Computed values

At the DFT (r2SCAN) level, Zn2Hg3Te5 (R3m, no. 160) shows a volume of the conventional unit cell (hexagonal axes) of 981.1 Å³, a number of formula units Z of 3 and a volume per atom of 32.70 Å³. According to DFT (r2SCAN), TaGdO4 (P2_1/c, no. 14) has a volume of the conventional unit cell (24 atoms) of 305.3 Å³ and a volume per atom of 12.72 Å³.